Simulation summary

Q: What does r²SCAN+rVV10 give for VWAsP [Pmn21]?
A: The unit cell volume (8 atoms) is 118.8 Å³.

Q: What does r²SCAN give for Sr2Ag3AlSn4 [P-4m2]?
A: The unit cell volume is 252.6 Å³, the number of formula units Z is 1 and the volume per atom is 25.26 Å³.

Q: What does PET-OMat-S (machine-learned potential) give for Ga3AlSb2As2 [Pm]?
A: The unit cell volume is 213.6 Å³, the number of formula units Z is 1 and the volume per atom is 26.70 Å³.

Q: What does r²SCAN give for CrB-type HfAl [Cmcm]?
A: The unit cell volume (Z = 4) is 149.8 Å³.

Q: What does PBEsol give for Pd3NiZn2 [P4/mmm]?
A: The unit cell volume is 79.88 Å³, the number of atoms in the cell is 6 and the volume per atom is 13.31 Å³.

Q: What does r²SCAN give for Fe8Co2Ga [R3m]?
A: The unit cell volume (hexagonal axes) is 387.8 Å³ and the number of atoms in the cell is 33.

Task: estimate the SevenNet-0+D3(BJ) (machine-learned potential) result for In6BSb7 [R3].
Answer: unit cell volume (hexagonal axes) 1333 Å³ and number of formula units Z 3

Task: estimate the r²SCAN+SOC result for Al2TiN3 [Cmmm].
Answer: unit cell volume (Z = 4) 210.6 Å³ and volume per atom 8.775 Å³

Task: estimate the r²SCAN result for Cr2Ni [Fmmm].
Answer: unit cell volume 131.7 Å³, number of atoms in the cell 12 and volume per atom 10.97 Å³

Q: What does PBE give for MnRu3 [P4/mmm] (remark: doubtful)?
A: The unit cell volume is 52.44 Å³ and the number of atoms in the cell is 4.

Q: What does TM give for Mo2AlC MAX phase?
A: The unit cell volume (8 atoms) is 104.8 Å³ and the volume per atom is 13.10 Å³.

Q: What does r²SCAN+U give for MnAsO4 [P21/c]?
A: The unit cell volume is 289.0 Å³ and the number of formula units Z is 4.

Q: What does r²SCAN give for BaCuSbSe3 [P21/m]?
A: The unit cell volume (Z = 2) is 329.2 Å³.

Q: What does PBEsol give for InAlPSb [Pmm2]?
A: The unit cell volume (8 atoms) is 214.5 Å³.

Task: estimate the r²SCAN result for AgAlTe2 [I-42d].
Answer: unit cell volume (16 atoms) 491.5 Å³

Task: estimate the PBEsol result for CuAg17Zn12Al6 [Pm].
Answer: unit cell volume 550.1 Å³ and number of atoms in the cell 36